Task: estimate the DFT-PBEsol result for Cd2OSe (Pnma).
Answer: unit cell volume 317.8 Å³ and number of atoms in the cell 16